Simulation summary

r2SCAN meta-GGA gives cubic strontium stannate a unit cell volume (Z = 1) of 67.22 Å³.